formula, space group, theory, result
Y2RuF2, "I4/mmm, tetragonal", r2SCAN, unit cell volume 162.5 Å³; number of atoms in the cell 10
LaBiAl2O6, "R32, rhombohedral", SevenNet-0+D3(BJ) (machine-learned potential), "unit cell volume (hexagonal axes, 30 atoms) 324.9 Å³"
hcp Sn, "P63/mmc, hexagonal", LDA, unit cell volume (2 atoms) 50.97 Å³
TaNbMo6, "Amm2, orthorhombic", r2SCAN, unit cell volume 258.2 Å³; number of formula units Z 2; volume per atom 16.14 Å³
YTiN, "P4/nmm, tetragonal", r2SCAN, unit cell volume 96.52 Å³; number of formula units Z 2; volume per atom 16.09 Å³
SrMgZnGa2, "I-4m2, tetragonal", PBEsol, unit cell volume 214.1 Å³; number of atoms in the cell 10
Cs2Hg5Cd, "Cmcm, orthorhombic", r²SCAN+rVV10, unit cell volume 1237 Å³; number of formula units Z 4
huntite-type HoAl3(BO3)4, -, HSE06, "unit cell volume (hexagonal axes, 60 atoms) 536.4 Å³; volume per atom 8.940 Å³"
B20 RuGe, P213, MS2, unit cell volume (Z = 4) 112.3 Å³
B3 BeS, -, r²SCAN+D4, unit cell volume (8 atoms) 114.5 Å³
Co2Cu3, "R-3m, rhombohedral", r2SCAN, "unit cell volume (hexagonal axes, Z = 3) 167.3 Å³"
Li3FeF6, R-3, r2SCAN, unit cell volume (hexagonal axes) 621.0 Å³; number of atoms in the cell 60